First-principles data

- Mg3Ba2F10 [C2/m], barium-on-magnesium antisite defect, atomic position 4i: 0.43, 0, 0.55: r²SCAN with HSE06 band edges 300 K emission peak width (FWHM) for capture of a CBM electron by the +1 charge state 1.00 eV
- Si2ON2 [Cmc21], Sc on Si's site: r²SCAN with HSE06 band edges (remark: further charges may be stable) 300 K emission peak width (FWHM) for capture of a CBM electron by the 0 charge state 0.74 eV
- corundum (Al2O3), aluminum-site arsenic: r²SCAN with HSE06 band edges 300 K emission peak width (FWHM) for capture of a CBM electron by the +2 charge state 1.05 eV
- NbInSr2O6 [P21/c], oxygen-site nitrogen, crystallographic site 4e, x/a = 0.19, y/b = 0.21, z/c = 0.46: r²SCAN with HSE06 band edges (remark: further charges may be stable) 300 K emission peak width (FWHM) for capture of a CBM electron by the 0 charge state 0.70 eV
- WSrBa2O6 [C2/m], barium-site potassium: r²SCAN with HSE06 band edges 300 K emission peak width (FWHM) for capture of a CBM electron by the 0 charge state 0.74 eV
- 2H-AlN, chromium in an interstitial position: r²SCAN with HSE06 band edges luminescence band width at 300 K for capture of a hole by the defect with charge +1 0.62 eV
- MgTi2O10P2 [P21/c], oxygen-site chlorine, crystallographic site 4e, x/a = 0.23, y/b = 0.16, z/c = 1.0: r²SCAN with HSE06 band edges (remark: further charges may be stable) luminescence band width at 300 K for capture of a hole by the defect with charge 0 0.72 eV
- SnPO3F [P21/c], Sb on Sn's site: r²SCAN+rVV10 with HSE06 band edges (remark: further charges may be stable) luminescence band width at 300 K for capture of a hole by the defect with charge 0 0.85 eV
- MgBaO2 [Cmcm], magnesium vacancy: r²SCAN with HSE06 band edges 300 K emission peak width (FWHM) for capture of a CBM electron by the -1 charge state 0.55 eV
- MgCaSrSbAs [Cmc21], arsenic-site carbon: r²SCAN+rVV10 with HSE06 band edges 300 K emission peak width (FWHM) for capture of a CBM electron by the 0 charge state 0.32 eV
- ordered Hg0.125Cd0.875Te [F-43m], tellurium-on-mercury antisite defect: r²SCAN+rVV10 with HSE06 band edges (remark: further charges may be stable) 300 K emission peak width (FWHM) for capture of a CBM electron by the +1 charge state 0.31 eV
- corundum-type In2O3 [R-3c], interstitial O: r²SCAN with HSE06 band edges 300 K emission peak width (FWHM) for capture of a CBM electron by the +1 charge state 0.61 eV
- WLu2O6 [P212121], native lutetium interstitial: r²SCAN with HSE06 band edges (remark: further charges may be stable) luminescence band width at 300 K for capture of a hole by the defect with charge +2 0.60 eV
- Zr3GeO8 [I-42m], oxygen-site chlorine, atomic position 8i: 0.21, 0.21, 0.41: r²SCAN with HSE06 band edges (remark: further charges may be stable) luminescence band width at 300 K for capture of a hole by the defect with charge 0 0.57 eV
- ZnP2S6 [C2/c], Cl on S's site, site 8f at 0.11 0.09 0.59: r²SCAN with HSE06 band edges 300 K emission peak width (FWHM) for capture of a CBM electron by the 0 charge state 0.54 eV
- VScO4 [Cmcm], scandium-site zirconium: r²SCAN with HSE06 band edges (remark: further charges may be stable) luminescence band width at 300 K for capture of a hole by the defect with charge 0 0.74 eV